Computed values

crystal & space group & functional & remark & result \\
\hline
VFe3 & I4/mmm & PET-OMat-S (machine-learned potential) & doubtful: the cell is unstable against strain in DFT & C11 158.9 GPa; C12 287.5 GPa; C13 146.2 GPa; C33 185.9 GPa; C44 64.32 GPa \\
Fe2P & P-62m & PBE0 & in the listed cell's axes, as a mean over any domains of the calculated Amm2 structure & C11 217 GPa; C12 66.0 GPa; C13 74.0 GPa; C33 172 GPa; C44 72.8 GPa; C66 75.2 GPa \\